GaAg₂BO₄ [I-4], p-type transport by r2SCAN with spin–orbit coupling (remark: The undoped crystal's own electrons and holes change the coefficient by 10 μV/K or more up to 10¹⁸ per cm³ at 600 K and up to 10¹⁹ at 900 K, and the second set's often at heavier doping and lower temperature too. Those values, of which some even have their sign reversed, hang on the gap, and on giving electrons and holes the same relaxation time. r2SCAN usually makes a gap too narrow. HSE06 gives these bands a gap of 2.03 eV) => thermopower S with 1e+18 carriers/cm³ at room temperature 792 μV/K, thermopower S with 1e+19 carriers/cm³ at room temperature 594 μV/K, thermopower S with 1e+20 carriers/cm³ at room temperature 397 μV/K, thermopower S with 1e+21 carriers/cm³ at room temperature 208 μV/K
GaMg₂AgS₄ [I-42m], conduction electrons by r2SCAN with spin–orbit coupling => thermopower S with 1e+18 carriers/cm³ at room temperature -314 μV/K, thermopower S with 1e+19 carriers/cm³ at room temperature -137 μV/K, thermopower S with 1e+20 carriers/cm³ at room temperature -37 μV/K
BaTeS₃ [Pnma], conduction electrons by HSE06 with spin–orbit coupling => thermopower S with 1e+18 carriers/cm³ at room temperature -596 μV/K, thermopower S with 1e+19 carriers/cm³ at room temperature -399 μV/K, thermopower S with 1e+20 carriers/cm³ at room temperature -204 μV/K, thermopower S with 1e+21 carriers/cm³ at room temperature -46 μV/K
Rb2TeSe4 [C2/m], holes by r2SCAN with spin–orbit coupling (remark: The undoped crystal's own electrons and holes change the coefficient by 10 μV/K or more up to 10¹⁸ per cm³ at 900 K, and the second set's often at heavier doping and lower temperature too. Those values hang on the gap, and on giving electrons and holes the same relaxation time. r2SCAN usually makes a gap too narrow. HSE06 gives these bands a gap of 1.62 eV) => thermopower S with 1e+18 carriers/cm³ at room temperature 577 μV/K, thermopower S with 1e+19 carriers/cm³ at room temperature 384 μV/K, thermopower S with 1e+20 carriers/cm³ at room temperature 214 μV/K, thermopower S with 1e+21 carriers/cm³ at room temperature 81 μV/K
SnSrBa [Pnma], p-type transport by r2SCAN with spin–orbit coupling (remark: The undoped crystal's own electrons and holes change the coefficient by 10 μV/K or more up to 10¹⁹ per cm³ at 600 K and up to 10²⁰ at 900 K, and the second set's often at heavier doping and lower temperature too. Those values, of which some even have their sign reversed, hang on the gap, and on giving electrons and holes the same relaxation time. r2SCAN usually makes a gap too narrow. HSE06 gives these bands a gap of 0.33 eV) => thermopower S with 1e+18 carriers/cm³ at room temperature 469 μV/K, thermopower S with 1e+19 carriers/cm³ at room temperature 275 μV/K, thermopower S with 1e+20 carriers/cm³ at room temperature 97 μV/K
AlAuTe₂ [Ibam], p-type transport by HSE06 with spin–orbit coupling => thermopower S with 1e+18 carriers/cm³ at room temperature 390 μV/K, thermopower S with 1e+19 carriers/cm³ at room temperature 200 μV/K, thermopower S with 1e+20 carriers/cm³ at room temperature 62 μV/K, thermopower S with 1e+21 carriers/cm³ at room temperature 25 μV/K
lanthanum orthotellurate [P2₁2₁2₁], p-type transport by r2SCAN with spin–orbit coupling (remark: The holes are so heavy that they may hop rather than move in bands, which the calculation assumes) => thermopower S with 1e+18 carriers/cm³ at room temperature 765 μV/K, thermopower S with 1e+19 carriers/cm³ at room temperature 567 μV/K, thermopower S with 1e+20 carriers/cm³ at room temperature 368 μV/K, thermopower S with 1e+21 carriers/cm³ at room temperature 166 μV/K
calcium pyrovanadate [P-1], conduction electrons by HSE06 with spin–orbit coupling (remark: The electrons are so heavy that they may hop rather than move in bands, which the calculation assumes) => thermopower S with 1e+18 carriers/cm³ at room temperature -821 μV/K, thermopower S with 1e+19 carriers/cm³ at room temperature -623 μV/K, thermopower S with 1e+20 carriers/cm³ at room temperature -424 μV/K, thermopower S with 1e+21 carriers/cm³ at room temperature -226 μV/K
aluminum orthotantalate [Pbcn], conduction electrons by r2SCAN with spin–orbit coupling => thermopower S with 1e+18 carriers/cm³ at room temperature -618 μV/K, thermopower S with 1e+19 carriers/cm³ at room temperature -420 μV/K, thermopower S with 1e+20 carriers/cm³ at room temperature -228 μV/K, thermopower S with 1e+21 carriers/cm³ at room temperature -65 μV/K
TeSe₃O [P1], p-type transport by HSE06 with spin–orbit coupling => thermopower S with 1e+18 carriers/cm³ at room temperature 606 μV/K, thermopower S with 1e+19 carriers/cm³ at room temperature 410 μV/K, thermopower S with 1e+20 carriers/cm³ at room temperature 226 μV/K, thermopower S with 1e+21 carriers/cm³ at room temperature 78 μV/K
Zn₂MgF₆ [P-31m], p-type transport by HSE06 with spin–orbit coupling => thermopower S with 1e+18 carriers/cm³ at room temperature 687 μV/K, thermopower S with 1e+19 carriers/cm³ at room temperature 489 μV/K, thermopower S with 1e+20 carriers/cm³ at room temperature 297 μV/K, thermopower S with 1e+21 carriers/cm³ at room temperature 146 μV/K
lithium metatantalate [P2₁3], p-type transport by HSE06 with spin–orbit coupling => thermopower S with 1e+18 carriers/cm³ at room temperature 797 μV/K, thermopower S with 1e+19 carriers/cm³ at room temperature 599 μV/K, thermopower S with 1e+20 carriers/cm³ at room temperature 401 μV/K, thermopower S with 1e+21 carriers/cm³ at room temperature 209 μV/K
Li2B2Se5 [C2/c], holes by HSE06 with spin–orbit coupling => thermopower S with 1e+18 carriers/cm³ at room temperature 488 μV/K, thermopower S with 1e+19 carriers/cm³ at room temperature 293 μV/K, thermopower S with 1e+20 carriers/cm³ at room temperature 125 μV/K, thermopower S with 1e+21 carriers/cm³ at room temperature 72 μV/K
lutetium oxide iodide [P4/nmm], p-type transport by r2SCAN with spin–orbit coupling => thermopower S with 1e+18 carriers/cm³ at room temperature 609 μV/K, thermopower S with 1e+19 carriers/cm³ at room temperature 419 μV/K, thermopower S with 1e+20 carriers/cm³ at room temperature 263 μV/K, thermopower S with 1e+21 carriers/cm³ at room temperature 114 μV/K
PtLi₂H₂ [Immm], conduction electrons by r2SCAN with spin–orbit coupling (remark: The undoped crystal's own electrons and holes change the coefficient by 10 μV/K or more up to 10²¹ per cm³ at 300 K, up to 10²¹ at 600 K and up to 10²¹ at 900 K, and the second set's often at heavier doping and lower temperature too. Those values, of which some even have their sign reversed, hang on the overlap, and on giving electrons and holes the same relaxation time. r2SCAN can close a real gap. HSE06 gives these bands no gap) => thermopower S with 1e+18 carriers/cm³ at room temperature 6 μV/K, thermopower S with 1e+19 carriers/cm³ at room temperature 6 μV/K, thermopower S with 1e+20 carriers/cm³ at room temperature 7 μV/K, thermopower S with 1e+21 carriers/cm³ at room temperature 12 μV/K
CdAlSbSe [R3m], holes by HSE06 with spin–orbit coupling => thermopower S with 1e+18 carriers/cm³ at room temperature 360 μV/K, thermopower S with 1e+19 carriers/cm³ at room temperature 178 μV/K, thermopower S with 1e+20 carriers/cm³ at room temperature 68 μV/K, thermopower S with 1e+21 carriers/cm³ at room temperature 26 μV/K
Ca₆Si₂O [Fm-3m], conduction electrons by r2SCAN with spin–orbit coupling (remark: The undoped crystal's own electrons and holes change the coefficient by 10 μV/K or more up to 10¹⁸ per cm³ at 600 K and up to 10¹⁹ at 900 K, and the second set's often at heavier doping and lower temperature too. Those values hang on the gap, and on giving electrons and holes the same relaxation time. r2SCAN usually makes a gap too narrow. HSE06 gives these bands a gap of 0.73 eV) => thermopower S with 1e+18 carriers/cm³ at room temperature -363 μV/K, thermopower S with 1e+19 carriers/cm³ at room temperature -178 μV/K, thermopower S with 1e+20 carriers/cm³ at room temperature -55 μV/K, thermopower S with 1e+21 carriers/cm³ at room temperature -23 μV/K
TmMgSn [I4/mmm], electrons by r2SCAN with spin–orbit coupling (remark: The undoped crystal's own electrons and holes change the coefficient by 10 μV/K or more up to 10²¹ per cm³ at 300 K, up to 10²¹ at 600 K and up to 10²¹ at 900 K, and the second set's often at heavier doping and lower temperature too. Those values, of which some even have their sign reversed, hang on the overlap, and on giving electrons and holes the same relaxation time. r2SCAN can close a real gap. In the DFT code and without spin-orbit coupling, HSE06 gives these bands no gap) => thermopower S with 1e+18 carriers/cm³ at room temperature 5 μV/K, thermopower S with 1e+19 carriers/cm³ at room temperature 5 μV/K, thermopower S with 1e+20 carriers/cm³ at room temperature 5 μV/K, thermopower S with 1e+21 carriers/cm³ at room temperature -2 μV/K
RuTaP [Pnma], p-type transport by HSE06 with spin–orbit coupling => thermopower S with 1e+18 carriers/cm³ at room temperature -3 μV/K, thermopower S with 1e+19 carriers/cm³ at room temperature -2 μV/K, thermopower S with 1e+20 carriers/cm³ at room temperature -2 μV/K, thermopower S with 1e+21 carriers/cm³ at room temperature 0 μV/K
InScSe₃ [Cmc2₁], conduction electrons by r2SCAN with spin–orbit coupling (remark: The undoped crystal's own electrons and holes change the coefficient by 10 μV/K or more up to 10¹⁸ per cm³ at 900 K, and the second set's often at heavier doping and lower temperature too. Those values hang on the gap, and on giving electrons and holes the same relaxation time. r2SCAN usually makes a gap too narrow. HSE06 gives these bands a gap of 1.29 eV) => thermopower S with 1e+18 carriers/cm³ at room temperature -550 μV/K, thermopower S with 1e+19 carriers/cm³ at room temperature -352 μV/K, thermopower S with 1e+20 carriers/cm³ at room temperature -158 μV/K, thermopower S with 1e+21 carriers/cm³ at room temperature -25 μV/K
SnBeAsP [I2₁2₁2₁], p-type transport by HSE06 with spin–orbit coupling => thermopower S with 1e+18 carriers/cm³ at room temperature 346 μV/K, thermopower S with 1e+19 carriers/cm³ at room temperature 184 μV/K, thermopower S with 1e+20 carriers/cm³ at room temperature 95 μV/K, thermopower S with 1e+21 carriers/cm³ at room temperature 36 μV/K
Sr₇SnB₆O₁₈ [R-3], p-type transport by r2SCAN with spin–orbit coupling (remark: The holes are so heavy that they may hop rather than move in bands, which the calculation assumes) => thermopower S with 1e+18 carriers/cm³ at room temperature 783 μV/K, thermopower S with 1e+19 carriers/cm³ at room temperature 584 μV/K, thermopower S with 1e+20 carriers/cm³ at room temperature 386 μV/K, thermopower S with 1e+21 carriers/cm³ at room temperature 189 μV/K
TmRbS₂ [R-3m], p-type transport by r2SCAN with spin–orbit coupling => thermopower S with 1e+18 carriers/cm³ at room temperature 501 μV/K, thermopower S with 1e+19 carriers/cm³ at room temperature 309 μV/K, thermopower S with 1e+20 carriers/cm³ at room temperature 154 μV/K, thermopower S with 1e+21 carriers/cm³ at room temperature 46 μV/K
BaSrMgSb2 [Cmc21], electrons by r2SCAN with spin–orbit coupling (remark: The undoped crystal's own electrons and holes change the coefficient by 10 μV/K or more up to 10¹⁸ per cm³ at 900 K, and the second set's often at heavier doping and lower temperature too. Those values hang on the gap, and on giving electrons and holes the same relaxation time. r2SCAN usually makes a gap too narrow. HSE06 gives these bands a gap of 0.86 eV) => thermopower S with 1e+18 carriers/cm³ at room temperature -379 μV/K, thermopower S with 1e+19 carriers/cm³ at room temperature -191 μV/K, thermopower S with 1e+20 carriers/cm³ at room temperature -58 μV/K